Computed values

According to HSE12s, trigonal F6K2Mo (#164) (remark: doubtful: the cells may be in different spin or electronic states, so their differences needn't come from the stated change) has a largest spin moment on one atom of 1.756 μB.